DFT results

PET-MAD-S 1.6+D3(BJ) (machine-learned potential) gives Ti2CaSrO6 (space group I-42m, no. 121) a volume of the unit cell of 228.4 Å³ and a number of atoms in the cell of 20. DFT-LDA gives TiNiPd2 (space group P4/mmm) a cell volume of 52.26 Å³ and a number of formula units Z of 1. r2SCAN meta-GGA gives silver aluminium sulfide (space group R-3m, no. 166) a conventional cell volume (hexagonal axes, 12 atoms) of 235.0 Å³ and a volume per atom of 19.58 Å³. r2SCAN+rVV10 predicts that YCsI4 (space group C2/c, no. 15) has a cell volume (24 atoms) of 1378 Å³. r2SCAN meta-GGA predicts that Rh2Ta (space group Pnma, no. 62) has a volume of the conventional unit cell of 181.3 Å³ and a number of atoms in the cell of 12. r2SCAN meta-GGA gives Ga2Co2Ge (space group P-3m1, no. 164) a unit cell volume (5 atoms) of 66.40 Å³. DFT-LDA predicts that Al3InN4 (space group P3m1, no. 156) has a unit cell volume of 91.01 Å³ and a number of atoms in the cell of 8. DFT (PBEsol) gives Ga12Nb (space group Im-3, no. 204) a cell volume (Z = 2) of 444.7 Å³ and a volume per atom of 17.11 Å³. HSE06 hybrid DFT gives Co4Pt3Fe4Mn (space group Pmmm, no. 47) (remark: doubtful: it relaxed to a cell whose proportions differ from the given one's by over 8%) a conventional cell volume of 161.5 Å³ and a number of formula units Z of 1. r2SCAN meta-GGA gives AlZnAg2F7 (space group Imma, no. 74) a cell volume V of 554.8 Å³, a number of atoms in the cell of 44 and a volume per atom of 12.61 Å³. r2SCAN meta-GGA gives MgY2P2Br2 (space group R3m, no. 160) a volume of the unit cell (hexagonal axes, 42 atoms) of 1206 Å³. r2SCAN+rVV10 gives Ni3CuAg6Ru6 (space group Fmm2, no. 42) a conventional cell volume (Z = 4) of 898.5 Å³ and a volume per atom of 14.04 Å³. rVV10 gives MoWSSe3 (space group P3m1, no. 156) a cell volume (6 atoms) of 123.7 Å³ and a volume per atom of 20.61 Å³. r2SCAN+rVV10 predicts that Au3Na3Sb2 (space group R-3m, no. 166) has a unit cell volume (hexagonal axes) of 588.0 Å³ and a number of atoms in the cell of 24. r2SCAN+rVV10 gives Mg3SbP (space group P63cm, no. 185) a conventional cell volume of 756.3 Å³ and a number of formula units Z of 6. r2SCAN meta-GGA predicts that magnesium aluminate (space group R3m, no. 160) has a cell volume V (hexagonal axes) of 1591 Å³ and a number of formula units Z of 24. r2SCAN meta-GGA gives Zn4HgSeTe4 (space group R3m, no. 160) a cell volume (hexagonal axes) of 859.9 Å³ and a number of formula units Z of 3. HSE06 hybrid DFT gives Hf5SnN8 (space group F-43m) a cell volume (Z = 4) of 739.3 Å³ and a volume per atom of 13.20 Å³. DFT (PBE) predicts that WMoSi4 (space group C2/m) has a volume of the conventional unit cell of 327.1 Å³ and a number of formula units Z of 4. PET-OMat-S (machine-learned potential) predicts that Sn5In (space group F222, no. 22) has a volume of the unit cell (Z = 4) of 675.8 Å³. DFT (PBEsol) predicts that half-Heusler SnCuMg has a unit-cell volume (Z = 4) of 233.2 Å³. DFT (PBEsol) gives Nb2Mg2Se7 (space group C2/m, no. 12) a unit cell volume of 606.3 Å³ and a number of formula units Z of 2. rVV10 predicts that Ti4N4At3Br (space group Fmm2, no. 42) has a unit cell volume of 1040 Å³ and a number of atoms in the cell of 48. PET-OMat-S (machine-learned potential) gives Co7Sn (space group Fm-3m) a cell volume V of 382.8 Å³, a number of atoms in the cell of 32 and a volume per atom of 11.96 Å³. r2SCAN meta-GGA predicts that TaBi2O5F (space group Pca21, no. 29) has a cell volume (36 atoms) of 489.6 Å³. MACE-MPA-0+D3(BJ) (machine-learned potential) gives WSSe (space group P-3m1, no. 164) a unit cell volume (Z = 2) of 113.7 Å³. DFT (PBEsol) predicts that Mo2Ti5 (space group I4/mmm, no. 139) has a unit cell volume (Z = 2) of 226.5 Å³. r2SCAN+rVV10 predicts that MgBi2O4 (space group P42/mbc, no. 135) has a cell volume V (Z = 4) of 442.7 Å³. r2SCAN meta-GGA predicts that Co3CeP2 (space group P6/mmm, no. 191) has a cell volume (6 atoms) of 82.20 Å³ and a volume per atom of 13.70 Å³. r2SCAN meta-GGA predicts that Pt4Pd3Ta (space group I4/mmm, no. 139) has a cell volume V (Z = 2) of 245.1 Å³. DFT (PBE) predicts that Ir2CoRuSi8 (space group P2/m, no. 10) has a unit cell volume (12 atoms) of 177.8 Å³. r2SCAN meta-GGA gives PbSi4Ge5 (space group I-4m2, no. 119) a unit cell volume of 461.4 Å³, a number of formula units Z of 2 and a volume per atom of 23.07 Å³.